* BaGa4O7 (space group Pmn21), at 300 K: DFT-r2SCAN median phonon mean free path for heat conduction 5.3 nm, median speed of heat-carrying phonons 1.9 km s⁻¹, median τph (heat carriers) 3.3 ps
* Mg2RhV3O8 (space group R-3m): DFT-r2SCAN magnetic moment per atom 0.43 Bohr magnetons per atom
* Gd4Ni2Si2Bi (space group Pnma): DFT-r2SCAN bulk modulus B 76 GPa
* SmPd2Ge (space group Pnma): DFT-r2SCAN avg. imaginary dielectric constant from band-to-band transitions (800–2500 nm) 31.6, average 700–1350 nm optical absorption per particle volume for a small spherical nanoparticle in water 4.6 μm² per μm³, average 400–700 nm optical absorption per particle volume for a small spherical nanoparticle in water 16.4 μm² per μm³
* CaBi2MnO6 (space group R3), temp. 300 K: r²SCAN+U size of cubic forces relative to harmonic forces in per cent for classical thermal motion 14, percent of heat-carrying phonon scattering due to four-phonon processes 15, percentage contribution of tunneling to thermal conductivity 31
* TlMn(SeO4)2 (space group C2/m): DFT-HSE06 calculated min. direct gap 2.73 eV, calculated energy gap including spin-orbit interaction 2.65 eV
* non-crystalline Si0.64Y0.3Ti0.06O0.925N0.617: DFT-HSE06 (remark: a learned potential made the glass) calculated Eg (with band tails) 3.736 eV
* delta-tantalum nitride: DFT-r2SCAN width of the hyperbolic energy window 0.00 eV, chroma C* 2, lightness L* 96.3, CIELAB a* 2, lowest of the three principal plasma energies 10.99 eV, principal plasma energy ratio ħω_p,mid/ħω_p,max 1
* Pb3SeO4I2 (space group Amm2): DFT-PBEsol wavenumber of the lowest-lying optical phonon at the Brillouin zone centre (negative if imaginary) 29.97 cm^-1, average ε∞ 7.465, orientationally averaged refractive index in the long-wavelength limit 2.732
* BaIn2Sn2 (space group I4/mmm): DFT-r2SCAN minimum indium–tin bond distance d_min 3.02 Å, minimum barium–tin bond distance d_min 3.83 Å
* non-crystalline (Ta2O5)0.562(MgO)0.438: r²SCAN+rVV10 (remark: a learned potential made the glass) mass density (ρ) 7.118 g/cc, Young's modulus E 104.929 GPa, avg. CN of cations 5.640, mean bond distance 1.993 Å, formation energy E_f -3.035 eV per atom
* Fddd TiGe2(111)/Cc Cu2SiS3(010) interface: r²SCAN+rVV10 (remark: this method failed a lab check: work of separation) work of interfacial separation 1.05 J/m^2
* NiRhIrPd (space group P4mm): DFT-r2SCAN mean Ni spin moment together with the spin it induces in its surroundings 0.97 μB, mean Rh spin moment together with the spin it induces in its surroundings 0.35 μB
* CuNiSe2 (space group P3m1): DFT-r2SCAN calculated density 6.48 g/cc, E_hull (compound itself excluded from the hull) 94 meV/atom, E_coh 3.60 eV per atom, DOS at the Fermi level 0.49 per eV per atom
* NbCo3In2 (space group P4/mmm): DFT-r2SCAN stiffness matrix element C11 191 GPa, stiffness matrix element C12 112 GPa, stiffness matrix element C13 97.5 GPa, stiffness matrix element C33 184 GPa, stiffness matrix element C44 85.9 GPa, stiffness matrix element C66 98.5 GPa
* ScZr2N2 (space group Immm): DFT-r2SCAN volume 14.5 Å3/atom
* In2VCl2F2 (space group C2/m): r²SCAN+U+rVV10 shifted to the HSE06 gap calculated absorption edge offset above Eg 0.10 eV, optical absorption edge at 10 μm⁻¹ (direct transitions only) 3.23 eV, direct optical absorption coefficient α at λ = 589 nm 2.1 per μm, η_max of an ideal 0.5 μm thick solar cell (direct transitions only) 18.9 %
* SrCuAs (space group P-6m2), (11-20) surface, 4.2 Å thick: HSE06+BSE binding energy Eb of the lowest-energy direct exciton 0.639 eV
* KMgPCl6 (space group P312): DFT-PBEsol wavenumber of the lowest-lying optical phonon at the Brillouin zone centre (negative if imaginary) 55.01 cm^-1, average ε∞ 3.266, orientationally averaged refractive index in the long-wavelength limit 1.807, birefringence (ne − no) -0.185
* magnesium niobate (MgNb2O6) (space group C2/m), n-type carriers: HSE06 + SOC thermoelectric power (TEP) at 300 K with doping of 1e+18 per cubic centimetre -738 μV/K, thermoelectric power (TEP) at 300 K with doping of 1e+19 per cubic centimetre -540 μV/K, thermoelectric power (TEP) at 300 K with doping of 1e+20 per cubic centimetre -344 μV/K, thermoelectric power (TEP) at 300 K with doping of 1e+21 per cubic centimetre -160 μV/K
* ZnSnSbP (space group Cc): r²SCAN + SOC (remark: The undoped crystal's own electrons and holes change the coefficient by 10 μV/K or more up to 10¹⁸ per cm³ at 600 K and up to 10¹⁹ at 900 K, and the second set's often at heavier doping and lower temperature too. Those values hang on the gap, and on giving electrons and holes the same relaxation time. r2SCAN usually makes a gap too narrow. HSE06 gives these bands a gap of 0.91 eV) intrinsic thermopower at 300 K with a scattering rate proportional to the density of states -736 μV/K, intrinsic thermopower at 600 K with a scattering rate proportional to the density of states -313 μV/K, intrinsic thermopower at 900 K with a scattering rate proportional to the density of states -171 μV/K
* Hf2Pt9Zn (space group P4/mmm): r²SCAN+D3(BJ)-ATM+SOC density of states within about 0.4 eV of the Fermi energy 0.496 states/eV per atom
* KCdBr2Cl (space group P21/m): r²SCAN + SOC SOC-induced valence-band spin splitting 0.00 meV, α (VB spin splitting) 0.00 eV Å, energy separation of the spin-split conduction bands 0.00 meV, spin-splitting coefficient α for conduction electrons 0.00 eV Å
* MnHf4N5 (space group I4/m): DFT-r2SCAN N(EF) 0.19 per eV per atom